1. LiO6Pr2Rh (P21/c): r2SCAN volume of the conventional unit cell (Z = 2) 240.6 Å³, volume per atom 12.03 Å³
2. AuSe (C2/m): RPBE (remark: it relaxed far from the starting structure) cell volume V (Z = 4) 330.9 Å³, volume per atom 41.36 Å³
3. S3SnTi (Pnma): r2SCAN+rVV10 volume of the unit cell 451.0 Å³, number of formula units Z 4
4. C7Si5 (P1): PET-MAD-S 1.6 (machine-learned potential) unit cell volume (12 atoms) 111.6 Å³
5. Ga2MgSr4 (R-3m): r2SCAN unit cell volume (hexagonal axes) 730.4 Å³, number of formula units Z 3
6. Zn2Mo3O8 (P63mc): vdW-DF-cx unit cell volume 285.0 Å³, number of formula units Z 2
7. Sc2FePd (P4/mmm): SevenNet-0 (machine-learned potential) (remark: doubtful: it relaxed to a cell whose proportions differ from the given one's by over 8%) unit-cell volume 66.15 Å³, number of atoms in the cell 4, volume per atom 16.54 Å³
8. cubic BAs (F-43m): PBEsol+D3(BJ) cell volume (8 atoms) 106.4 Å³
9. CdHg3SeTe3 (Cm): PET-OMat-S (machine-learned potential) volume of the unit cell 563.1 Å³, number of formula units Z 2
10. Fe5PdPt4 (P4/mmm): PBEsol unit-cell volume 133.8 Å³, number of atoms in the cell 10, volume per atom 13.38 Å³
11. CaO8P2Th (Pnma): HSE06 unit cell volume (Z = 4) 632.6 Å³
12. Au2InSb2Sn (R3m): PBEsol volume of the conventional unit cell (hexagonal axes, 18 atoms) 449.1 Å³